Calculated properties

compound & symmetry & functional & result \\
\hline
6H-Ba$_{3}$CdO$_{9}$Ru$_{2}$ & - & r²SCAN & n(O 2p) per atom summed over filled states 5.1; oxygen 2p band centre (filled states only, valence band top at zero) -2.70 eV \\
orthorhombic AgLa$_{2}$Si$_{3}$ & Imm2 & r²SCAN & n(La 5d) per atom summed over filled states 2.2; E$_{F}$-referenced center of mass of the occupied La 5d partial DOS -2.32 eV; n(La 4f) per atom summed over filled states 0.2; E$_{F}$-referenced center of mass of the occupied La 4f partial DOS -1.83 eV; n(Ag 4d) per atom summed over filled states 9.7; E$_{F}$-referenced center of mass of the occupied Ag 4d partial DOS -5.64 eV \\
NaCaMoF6 & P-31c & r²SCAN+U & n(Mo 4d) per atom summed over filled states 3.9; molybdenum 4d band centre (filled states only, valence band top at zero) -2.32 eV; n(F 2p) per atom summed over filled states 5.7; fluorine 2p band centre (filled states only, valence band top at zero) -4.05 eV \\
monoclinic AgCu$_{3}$In & C2/m & r²SCAN & n(In 5p) per atom summed over filled states 2.7; E$_{F}$-referenced center of mass of the occupied In 5p partial DOS -3.71 eV \\
Cs3CoCl7 & P21/c & r²SCAN+U+rVV10 & n(Cs 5p) per atom summed over filled states 6.0; cesium 5p band centre (filled states only, valence band top at zero) -6.19 eV; n(Co 3d) per atom summed over filled states 7.2; cobalt 3d band centre (filled states only, valence band top at zero) -3.79 eV; n(Cl 3p) per atom summed over filled states 5.5; chlorine 3p band centre (filled states only, valence band top at zero) -1.56 eV \\
tetragonal Si$_{2}$V$_{2}$W & P4/mbm & r²SCAN & n(V 3d) per atom summed over filled states 4.1; E$_{F}$-referenced center of mass of the occupied V 3d partial DOS -2.40 eV; n(W 5d) per atom summed over filled states 5.2; E$_{F}$-referenced center of mass of the occupied W 5d partial DOS -2.85 eV; n(Si 3p) per atom summed over filled states 2.9; E$_{F}$-referenced center of mass of the occupied Si 3p partial DOS -4.59 eV \\
monoclinic CoO$_{8}$S$_{2}$ & C2/m & r²SCAN+U+rVV10 & n(Co 3d) per atom summed over filled states 7.0; cobalt 3d band centre (filled states only, valence band top at zero) -3.43 eV; n(S 3p) per atom summed over filled states 1.2; sulfur 3p band centre (filled states only, valence band top at zero) -6.00 eV; n(O 2p) per atom summed over filled states 4.7; oxygen 2p band centre (filled states only, valence band top at zero) -2.97 eV \\
FeVO4·H2O & P-1 & r²SCAN+U & n(H 1s) per atom summed over filled states 0.3; hydrogen 1s band centre (filled states only, valence band top at zero) -7.17 eV \\